Calculated properties

r2SCAN predicts that Sr2PN3 (Cmce) has a one-dimensional rms displacement of Sr atoms at 0 K of 0.039 Å, a one-dimensional rms displacement of P atoms at 0 K of 0.038 Å and a one-dimensional rms displacement of N atoms at 0 K of 0.055 Å.

r2SCAN gives SrAg2RuF8 (P2/m) a one-dimensional rms displacement of Ag atoms at 0 K of 0.049 Å, a one-dimensional rms displacement of Sr atoms at 0 K of 0.045 Å, a one-dimensional rms displacement of Ru atoms at 0 K of 0.036 Å and a one-dimensional rms displacement of F atoms at 0 K of 0.068 Å.

r2SCAN predicts that Ca2BN2Cl (Pnma) has a one-dimensional rms displacement of Ca atoms at 0 K of 0.050 Å, a one-dimensional rms displacement of B atoms at 0 K of 0.060 Å, a one-dimensional rms displacement of N atoms at 0 K of 0.062 Å and a one-dimensional rms displacement of Cl atoms at 0 K of 0.057 Å.

r2SCAN+rVV10 gives monoclinic ZrSeS$_2$ (P2$_1$/m, No. 11) a one-dimensional rms displacement of Zr atoms at 0 K of 0.036 Å, a one-dimensional rms displacement of Se atoms at 0 K of 0.039 Å and a one-dimensional rms displacement of S atoms at 0 K of 0.055 Å.

r2SCAN+U gives hexagonal CoAuO$_2$ (P6$_3$/mmc, No. 194) a one-dimensional rms displacement of Co atoms at 0 K of 0.032 Å, a one-dimensional rms displacement of Au atoms at 0 K of 0.029 Å and a one-dimensional rms displacement of O atoms at 0 K of 0.047 Å.

r2SCAN gives GdVO4 (P4/nbm) a one-dimensional rms displacement of Gd atoms at 0 K of 0.031 Å, a one-dimensional rms displacement of V atoms at 0 K of 0.038 Å and a one-dimensional rms displacement of O atoms at 0 K of 0.057 Å.

r2SCAN+rVV10 predicts that tetragonal LiAlH$_4$ (I4$_1$/a, No. 88) has a one-dimensional rms displacement of Li atoms at 0 K of 0.112 Å, a one-dimensional rms displacement of Al atoms at 0 K of 0.064 Å and a one-dimensional rms displacement of H atoms at 0 K of 0.145 Å.

r2SCAN+rVV10 predicts that Cs3Fe2S4 (Pnma) has a one-dimensional rms displacement of Cs atoms at 0 K of 0.050 Å, a one-dimensional rms displacement of Fe atoms at 0 K of 0.047 Å and a one-dimensional rms displacement of S atoms at 0 K of 0.058 Å.